Simulation summary

Within rSCAN, cesium trichlorovanadate(II) (P6$_3$/mmc) (remark: other calculations of this phase find no net moment) is found to have a total spin moment per formula unit of 3.00 μB. Within HSE06, MnFePt$_6$Ni (Fmm2) (remark: another spin order may be lower) is found to have a total spin moment per formula unit of 10.59 μB. Within r²SCAN+rVV10, Y$_2$IrGa$_3$ (Pmc2$_1$) is found to have a total spin moment per formula unit of 0.00 μB. Within r²SCAN, Ni$_4$SiB (P4/nbm) is found to have a total spin moment per formula unit of 0.00 μB.